r2SCAN+rVV10 with HSE06 band edges predicts that a Fm-3m Na2O(110)/Pmc2_1 AlInN2(100) [wurtzite (11-20)] junction has a valence band lineup (film measured from the substrate) of -0.679 eV and a conduction band lineup (film measured from the substrate) of 0.398 eV.

r2SCAN+rVV10 with HSE06 band edges gives Pm-3m Mg3NF3(100) on P63/mmc InSe(0001) a valence band lineup (film measured from the substrate) of -0.383 eV and a conduction band lineup (film measured from the substrate) of 3.98 eV.

r2SCAN+rVV10 with HSE06 band edges predicts that a Pna2_1 MgSiN2(100)/P6_3mc GaN(10-10) junction has a valence band lineup (film measured from the substrate) of -0.726 eV and a conduction band lineup (film measured from the substrate) of 1.66 eV.

r2SCAN+rVV10 with HSE06 band edges gives I4/mmm Ba2SnO4(001) on 6H SiC(10-10) a valence band lineup (film measured from the substrate) of -2.06 eV and a conduction band lineup (film measured from the substrate) of -0.55 eV.

r2SCAN+rVV10 with HSE06 band edges gives Pna21 LiB3O5(100) on R-3c Al2O3(01-12) a valence band lineup (film measured from the substrate) of -0.174 eV and a conduction band lineup (film measured from the substrate) of 0.0488 eV.

r2SCAN+rVV10 with HSE06 band edges predicts that a R-3m SrCN2(01-12)/P-3m1 SnSe2(0001) junction has a valence band lineup (film measured from the substrate) of 0.59 eV and a conduction band lineup (film measured from the substrate) of 3.73 eV.

r2SCAN+rVV10 with HSE06 band edges gives an I-42d ZnSnAs2(110)/I-42d AgInSe2(110) junction (remark: not checked against measurements) a valence band lineup (film measured from the substrate) of 0.54 eV and a conduction band lineup (film measured from the substrate) of 0.30 eV.

r2SCAN+rVV10 with HSE06 band edges predicts that an Ia-3 La2O3(110)/F-43m GaP(110) junction has a valence band lineup (film measured from the substrate) of -2.54 eV and a conduction band lineup (film measured from the substrate) of 0.16 eV.

r2SCAN+rVV10 with HSE06 band edges gives an I4/mcm SrS2(001)/Fm-3m CaTe(100) junction a valence band lineup (film measured from the substrate) of -1.14 eV and a conduction band lineup (film measured from the substrate) of -0.79 eV.

r2SCAN+rVV10 with HSE06 band edges gives a Pm-3m Na3OCl(100)/I4/mmm CaO2(001) junction a valence band lineup (film measured from the substrate) of -0.26 eV and a conduction band lineup (film measured from the substrate) of -1.71 eV.

r2SCAN+rVV10 with HSE06 band edges predicts that Immm RbO(011) on R-3c Fe2O3(01-12) has a valence band lineup (film measured from the substrate) of 1.53 eV and a conduction band lineup (film measured from the substrate) of 1.59 eV.

r2SCAN+rVV10 with HSE06 band edges predicts that a Fm-3m NaF(100)/Pm-3m BaZrO3(100) junction has a valence band lineup (film measured from the substrate) of -2.84 eV and a conduction band lineup (film measured from the substrate) of 1.32 eV.

r2SCAN+rVV10 with HSE06 band edges predicts that a F-43m AlAs(110)/I-4 ZnAl2Te4(100) junction has a valence band lineup (film measured from the substrate) of -0.07 eV and a conduction band lineup (film measured from the substrate) of -0.28 eV.

r2SCAN+rVV10 with HSE06 band edges predicts that Pnnm CaCl2(010) on P-1 HfZrO4(110) [baddeleyite (110)] has a valence band lineup (film measured from the substrate) of -1.49 eV and a conduction band lineup (film measured from the substrate) of 0.18 eV.

HSE06 gives P-4m2 Si3Ge(110) [diamond structure (100)] on I-42d ZnSnP2(100), fit 2 (remark: not checked against measurements) a valence band lineup (film measured from the substrate) of -0.05 eV and a conduction band lineup (film measured from the substrate) of -0.93 eV.

r2SCAN+rVV10 with HSE06 band edges gives I41/a HfGeO4(001) on P-3m1 Pr2O2Se(0001) (remark: 4f levels left out) a valence band lineup (film measured from the substrate) of -3.34 eV and a conduction band lineup (film measured from the substrate) of -0.102 eV.

r2SCAN+rVV10 with HSE06 band edges gives Fd-3m Mg2GeO4(110) on Pn-3m Cu2O(110), fit 2 a valence band lineup (film measured from the substrate) of -2.41 eV and a conduction band lineup (film measured from the substrate) of 0.884 eV.

r2SCAN+rVV10 with HSE06 band edges gives a Fm-3m KH(100)/I4/mmm Sr2TiO4(001) junction a valence band lineup (film measured from the substrate) of 0.0369 eV and a conduction band lineup (film measured from the substrate) of 1.01 eV.

r2SCAN+rVV10 with HSE06 band edges gives a F-43m InP(111)A/Pnma PbBr2(001) junction, lattice match 2 a valence band lineup (film measured from the substrate) of 1.62 eV and a conduction band lineup (film measured from the substrate) of -0.506 eV.

r2SCAN+rVV10 with HSE06 band edges gives R-3m KPrO2(10-14) on Aea2 Si2CN4(100) (remark: 4f levels left out) a valence band lineup (film measured from the substrate) of 0.357 eV and a conduction band lineup (film measured from the substrate) of -0.387 eV.

r2SCAN+rVV10 with HSE06 band edges predicts that a R-3m SrNiF6(11-20)/Fm-3m CrN(100) junction has a valence band lineup (film measured from the substrate) of -2.39 eV and a conduction band lineup (film measured from the substrate) of -0.17 eV.

r2SCAN+rVV10 with HSE06 band edges predicts that a Pnnm CaCl2(100)/R3c LiNbO3(11-20) junction has a valence band lineup (film measured from the substrate) of 0.732 eV and a conduction band lineup (film measured from the substrate) of 2.74 eV.

r2SCAN+rVV10 with HSE06 band edges predicts that a Pa-3 MgTe2(100)/Fm-3m SrS(100) junction has a valence band lineup (film measured from the substrate) of 0.473 eV and a conduction band lineup (film measured from the substrate) of -1.20 eV.

r2SCAN+rVV10 with HSE06 band edges gives a F-43m LuNiSb(110)/Fm-3m MgO(100) junction a valence band lineup (film measured from the substrate) of 4.23 eV and a conduction band lineup (film measured from the substrate) of -2.12 eV.

r2SCAN+rVV10 with HSE06 band edges predicts that a Pn-3m SiC2N4(111)/P6_3/mmc Sc2O2S(0001) junction has a valence band lineup (film measured from the substrate) of -0.60 eV and a conduction band lineup (film measured from the substrate) of 1.72 eV.

r2SCAN+rVV10 with HSE06 band edges predicts that a P2_1/c La2SiO5(10-1)/P6_3/mmc GaS(0001) junction has a valence band lineup (film measured from the substrate) of -1.02 eV and a conduction band lineup (film measured from the substrate) of 2.95 eV.

r2SCAN+rVV10 with HSE06 band edges predicts that a P-4m2 InGaAs2(112) [zincblende (110)]/I-42d CdGeAs2(110) junction, lattice match 3 (remark: not checked against measurements) has a valence band lineup (film measured from the substrate) of 0.03 eV and a conduction band lineup (film measured from the substrate) of 0.14 eV.

r2SCAN+rVV10 with HSE06 band edges predicts that a P6_3mc ZnO(11-20)/P2/c GdTaO4(001) junction (remark: 4f levels left out) has a valence band lineup (film measured from the substrate) of 0.404 eV and a conduction band lineup (film measured from the substrate) of -2.68 eV.

r2SCAN+rVV10 with HSE06 band edges predicts that Amm2 BaTiO3(100) on Fd-3m CoAl2O4(100) has a valence band lineup (film measured from the substrate) of 0.438 eV and a conduction band lineup (film measured from the substrate) of -1.14 eV.

r2SCAN+rVV10 with HSE06 band edges predicts that a R-3 ZnPdF6(0001)/R-3c Al2O3(0001) junction, lattice match 2 has a valence band lineup (film measured from the substrate) of -2.11 eV and a conduction band lineup (film measured from the substrate) of -6.40 eV.

r2SCAN+rVV10 with dielectric-dependent hybrid r2SCAN band edges gives I-42d ZnGeP2(110) on I-42d CuAlSe2(110) (remark: not checked against measurements) a valence band lineup (film measured from the substrate) of 0.34 eV and a conduction band lineup (film measured from the substrate) of -0.34 eV.

r2SCAN+rVV10 with HSE06 band edges gives a Pmn2_1 Ag3PS4(110)/P6_3mc GaN(10-10) junction a valence band lineup (film measured from the substrate) of 0.675 eV and a conduction band lineup (film measured from the substrate) of -0.228 eV.